La2Ir4Ge3P (P-4m2) / DFT-r2SCAN / bulk modulus K 166 GPa
hexagonal HfZr$_{5}$N$_{6}$ (P-6m2) / DFT-PBEsol / bulk modulus K 267 GPa
tetragonal MgZrAg (P4/nmm) / DFT-r2SCAN / bulk modulus K 74 GPa
B2 nickel monoaluminide (Pm-3m) / vdW-DF2 / bulk modulus K 142 GPa; vs observed: bulk modulus = 166 GPa